PBEsol predicts that Ag2CdSiS4 (space group I-42m, tetragonal) (remark: doubtful) has a direction-averaged optical dielectric constant of 6.944 and a mean long-wavelength refractive index of 2.635.
r2SCAN predicts that the (001) surface of TlYTe4 (space group I4/mcm, tetragonal) (remark: may be polar) has a surface energy γ of 0.3 J m⁻².
r2SCAN+rVV10 gives LaYAs (space group I4/mmm, tetragonal) a N(E_F) of 0.69 per eV per atom.
r2SCAN+U predicts that Ni2Sc2O7 (space group Fd-3m, cubic) has a d_NN(Ni–O) of 1.85 Å and a d_NN(Sc–O) of 2.05 Å.
r2SCAN+rVV10 gives Rb2UTe4 (space group I4/mmm, tetragonal) a formation energy from the elements of -0.9 eV/atom.
r2SCAN with independent particles and HSE06's gap gives MgZn7O8 (space group P3m1) (gap: HSE06, wavelength: 532, thickness: 500) a difference in optical absorption threshold between polarizations of 0.09 eV, an α(532 nm) of 0.00 per μm, a theoretical maximum solar cell efficiency for a film 500 nm thick of 6.8 %, an electronic contribution to the relative permittivity at the independent-particle level of 3.59 and an Abbe number of 11.3.
r2SCAN predicts that wurtzite CdTe (biaxial ε_∥ = +1.5%, (11-20) plane) has an energy difference ΔE with respect to the unstrained lattice of 2.735 meV atom⁻¹ and an average in-plane stress (σ_xx + σ_yy)/2 (tensile > 0) of 0.939 GPa.
r2SCAN predicts that ZrNb4Ru5 (space group P4/mmm, tetragonal) has a λ at the reflectance dip of 690 nm and a reflectivity at the dip of 49 %.
r2SCAN gives ZrPtAl (space group P-62m, hexagonal) a ħΩ_p of 3.3 eV, a ⟨v_F²⟩^(1/2) of 0.35 ×10⁶ m/s, a density of states at the Fermi level for both spins of 0.60 per eV per atom, an EPC constant λ of 0.55, a λ_tr of 0.56 and a median phonon energy weighted by α_tr²F(ω)/ω of 13 meV.
r2SCAN+rVV10 gives MnONH (space group R3m, rhombohedral) a formation energy relative to the convex hull of 55 meV atom⁻¹, a cohesive energy of 4.44 eV/atom and a crystallographic density D_x of 4.12 g cm⁻³.
HSE06 predicts that ZnLi3 (space group Pm-3m, cubic) (in the unit cell of ZnAg3) (remark: without LO-TO splitting) has a highest Γ-point phonon frequency of 395 cm⁻¹.
r2SCAN+rVV10 predicts that Ba4Zr3S10 (space group I4/mmm, tetragonal) has a Fröhlich α_e of 1.51, a large electron polaron binding energy of 53.9 meV, an electron large-polaron effective mass of 0.489 mₑ, a hole Fröhlich coupling constant α of 2.41 and a large-polaron binding energy E_p (holes) of 86.3 meV.
PBEsol+DMFT gives Fe5NiGa2 (space group I4/mmm) (-3% biaxial strain in the (100) plane, other dimensions held) a largest screened d-shell local moment in the paramagnetic phase of 1.688 μB and a largest equal-time local magnetic moment of any d shell of 2.267 μB.
r2SCAN+U predicts that K3Ce2YO6 (space group C2/m, monoclinic) has a mean Bader charge on potassium atoms of 0.81 e, a mean Bader charge on cerium atoms of 2.02 e, a mean Bader charge on yttrium atoms of 2.17 e and a mean Bader charge on oxygen atoms of -1.44 e.
r2SCAN+rVV10 predicts that P4/mmm FePt(001) on P-4m2 InGaP2(100) [zincblende (110)], fit 3 has a shortest distance across the interface of 2.37 Å and an interfacial dipole of -0.312 eV.
r2SCAN+rVV10 gives La6Sb3AsSe2 (space group C2/m, monoclinic) a centre of gravity of the occupied Sb 5p states with respect to the Fermi energy of -2.24 eV, a 4s orbital population per As atom (occupied states) of 1.5, a centre of gravity of the occupied As 4s states with respect to the Fermi energy of -10.49 eV, a 4p orbital population per As atom (occupied states) of 3.8, a centre of gravity of the occupied As 4p states with respect to the Fermi energy of -2.52 eV and a 4p orbital population per Se atom (occupied states) of 4.5.